MACE-MPA-0 (machine-learned potential) run on trigonal Mo₂TaV₃C₄ (P3̄m1) finished: unit cell volume = 116.8 Å³, number of atoms in the cell = 10
DFT (r2SCAN) run on Hf4NiCuAs2 (Pm) finished: unit cell volume (8 atoms) = 137.8 Å³